LDA predicts that Pb2MgSnSe4 (P2/m) (uniaxial strain ∥ [010]: +2.25%) has a wavenumber of the lowest-lying optical phonon at the Brillouin zone centre (negative if imaginary) of 39.96 cm-1.

HSE06+D3(BJ) gives C2F6Hg2O6S2 (P-1) a wavenumber of the lowest-lying optical phonon at the Brillouin zone centre (negative if imaginary) of 35.21 cm-1.

MACE-MPA-0 (machine-learned potential) gives Nb4InB2P (P-6m2) a wavenumber of the lowest-lying optical phonon at the Brillouin zone centre (negative if imaginary) of 82.32 cm-1.

PET-MAD-S 1.6 (machine-learned potential) predicts that AlBN2 (P-4m2) has a wavenumber of the lowest-lying optical phonon at the Brillouin zone centre (negative if imaginary) of 447.6 cm-1, a direction-averaged lattice contribution to the thermal conductivity at 300 K of 104.2 W/(m·K), a κ_lat ⊥ c at 300 K of 115.5 W/(m·K), a κ_L,c(300 K) of 81.64 W/(m·K) and a mean phonon thermal conductivity κ_ph at 300 K, excluding phonon-isotope scattering of 106.7 W/(m·K).

GGA-PBEsol predicts that VNbMo6 (P4/mmm) has a wavenumber of the lowest-lying optical phonon at the Brillouin zone centre (negative if imaginary) of 152.7 cm-1, a phonon-limited basal-plane resistivity at 300 K of 5.795 μΩ cm, a phonon-limited resistivity along the c axis at 300 K of 5.815 μΩ cm, a λ of 0.305 and an electron mean free path λ (300 K) of 14.10 nm.

SevenNet-0 (machine-learned potential) gives SrCaPt2Ga (Imm2) (under biaxial strain of -1.5% in the (010) plane) a wavenumber of the lowest-lying optical phonon at the Brillouin zone centre (negative if imaginary) of 57.37 cm-1.

SevenNet-l3i5 (machine-learned potential) predicts that ScPdCuGe2 (I-4m2) has a wavenumber of the lowest-lying optical phonon at the Brillouin zone centre (negative if imaginary) of 66.20 cm-1.

r2SCAN+D3(BJ) gives AlSBr (Pmn21) a wavenumber of the lowest-lying optical phonon at the Brillouin zone centre (negative if imaginary) of 48.91 cm-1.

r²SCAN predicts that BaWF6 (Fm-3m) (+1% uniaxial strain along [001]) has a wavenumber of the lowest-lying optical phonon at the Brillouin zone centre (negative if imaginary) of 22.68 cm-1.

GGA-PBEsol gives HfPdAgAl (F-43m) (at 10 GPa) a wavenumber of the lowest-lying optical phonon at the Brillouin zone centre (negative if imaginary) of 117.8 cm-1.

GGA-PBEsol predicts that Sr2PdPtSb2 (Pc) has a wavenumber of the lowest-lying optical phonon at the Brillouin zone centre (negative if imaginary) of 49.93 cm-1.

LDA predicts that LiSrAs (P-6m2) has a wavenumber of the lowest-lying optical phonon at the Brillouin zone centre (negative if imaginary) of 99.12 cm-1.